Calculated properties

compound	space group	theory	result
Sr3PdZn	P21/m	r2SCAN meta-GGA	number of 4d electrons per palladium atom in filled states 9.7; normalized first moment of the occupied Pd 4d projected density of states about E_F -2.90 eV; number of 3d electrons per zinc atom in filled states 10; normalized first moment of the occupied Zn 3d projected density of states about E_F -7.41 eV
LiGa2SbO6	C2/c	r2SCAN meta-GGA	number of 4s electrons per gallium atom in filled states 0.5; centroid of the occupied Ga 4s PDOS (E_VBM = 0) -5.87 eV; number of 4p electrons per gallium atom in filled states 0.8; centroid of the occupied Ga 4p PDOS (E_VBM = 0) -3.63 eV; number of 5s electrons per antimony atom in filled states 0.7; centroid of the occupied Sb 5s PDOS (E_VBM = 0) -8.04 eV
C10H8ClNO	P-1	r2SCAN+rVV10	number of 2p electrons per nitrogen atom in filled states 3.5; centroid of the occupied N 2p PDOS (E_VBM = 0) -3.75 eV; number of 3p electrons per chlorine atom in filled states 5.1; centroid of the occupied Cl 3p PDOS (E_VBM = 0) -3.16 eV
Ca2Rh2In3Sn	Cm	r2SCAN meta-GGA	number of 4d electrons per rhodium atom in filled states 8.6; normalized first moment of the occupied Rh 4d projected density of states about E_F -2.12 eV; number of 5s electrons per indium atom in filled states 1.2; normalized first moment of the occupied In 5s projected density of states about E_F -5.74 eV; number of 5p electrons per indium atom in filled states 2.3; normalized first moment of the occupied In 5p projected density of states about E_F -2.69 eV
TbZnSn	P63/mmc	r2SCAN meta-GGA	number of 5p electrons per tin atom in filled states 3.5; normalized first moment of the occupied Sn 5p projected density of states about E_F -2.66 eV
Rb3Tl3CrBr8	C2/m	r2SCAN+U+rVV10	number of 4p electrons per rubidium atom in filled states 6.0; centroid of the occupied Rb 4p PDOS (E_VBM = 0) -10.68 eV; number of 6s electrons per thallium atom in filled states 2.0; centroid of the occupied Tl 6s PDOS (E_VBM = 0) -4.44 eV; number of 6p electrons per thallium atom in filled states 0.8; number of 3d electrons per chromium atom in filled states 4.6
K3YPu2S6	C2/m	r2SCAN+rVV10	number of 3p electrons per potassium atom in filled states 6.0; centroid of the occupied K 3p PDOS (E_VBM = 0) -14.07 eV; number of 4d electrons per yttrium atom in filled states 1.7; number of 6d electrons per plutonium atom in filled states 2.0; number of 5f electrons per plutonium atom in filled states 5.3; centroid of the occupied Pu 5f PDOS (E_VBM = 0) -0.60 eV
Ti5Mn24	I-43m	r2SCAN meta-GGA	number of 3d electrons per titanium atom in filled states 3.0; normalized first moment of the occupied Ti 3d projected density of states about E_F -1.59 eV; number of 3d electrons per manganese atom in filled states 5.7; normalized first moment of the occupied Mn 3d projected density of states about E_F -2.96 eV
SrZn12	I4/mmm	r2SCAN meta-GGA	number of 3d electrons per zinc atom in filled states 10; normalized first moment of the occupied Zn 3d projected density of states about E_F -7.69 eV
Bi3InS6	Cmc21	r2SCAN+rVV10	number of 3p electrons per sulfur atom in filled states 4.7; centroid of the occupied S 3p PDOS (E_VBM = 0) -2.00 eV
Y2RuGe2	C2/m	r2SCAN meta-GGA	number of 4p electrons per germanium atom in filled states 2.9; normalized first moment of the occupied Ge 4p projected density of states about E_F -3.00 eV
Sr5Pu3O12	Amm2	r2SCAN+U	number of 6d electrons per plutonium atom in filled states 1.5; centroid of the occupied Pu 6d PDOS (E_VBM = 0) -4.35 eV; number of 5f electrons per plutonium atom in filled states 4.7; centroid of the occupied Pu 5f PDOS (E_VBM = 0) -2.47 eV; number of 2p electrons per oxygen atom in filled states 4.9; centroid of the occupied O 2p PDOS (E_VBM = 0) -3.49 eV